crystal; space group; system; theory; remark; result
Ag3 P6 Sn5; I-43m; -; r2SCAN+rVV10; -; formation energy -0.04 eV per atom
Ca2 O2 Sb1 Se2; C2/m; 121Sb nuclear gamma resonance (NGR) spectrum; r²SCAN; -; "isomer shift against InSb (Sb) -2.89 mm/s; quadrupole coupling (Sb) 2.88 mm/s; field gradient Vzz (Sb) -6.56 ×10²¹ V/m²; field gradient's asymmetry (Sb) 0.75"
As2 Ca1 O6; P-31m; Ca self-interstitial (Ca(i)), at the allowed chemical potentials that minimize its formation energy; r2SCAN with HSE06 band edges; further charges may be stable; formation energy with Fermi level in mid gap 3.18 eV
Ti2IrGa3; P63/mmc; -; r²SCAN; metallic, and in good metals electrons carry most of the heat; "bulk over shear modulus 2.21; longitudinal sound speed 5.06 km/s; transverse sound speed 2.69 km/s; mean sound speed 3.01 km/s; Debye temperature 359 K; minimum lattice thermal conductivity 0.94 W/(m K)"
Ag5 Ga7 Y1; Imm2; -; r²SCAN; -; "electrons per atom (filled shells, Y 4d) 2.2; band centre from the Fermi level (filled shells, Y 4d) -2.28 eV; electrons per atom (filled shells, Ag 4d) 9.7; band centre from the Fermi level (filled shells, Ag 4d) -5.63 eV; electrons per atom (filled shells, Ga 4s) 1.2; band centre from the Fermi level (filled shells, Ga 4s) -6.35 eV"
EuAl; Pmmn; -; r²SCAN; -; "density 5.52 g/cm³; energy above competing phases -13 meV/atom; cohesive energy 3.24 eV/atom; states at Fermi level 0.72 per eV per atom"
Cu1 H6 Ra1 Rh1; R3m; -; r²SCAN; -; volume 11.8 Å³ per atom
Cd1 Cl3 Rb1; Pnma; Cd self-interstitial (Cd(i)); r2SCAN+rVV10 with HSE06 band edges; further charges may be stable; "transition level above valence band (+2/0) 3.13 eV; transition level below conduction band (+2/0) 1.99 eV"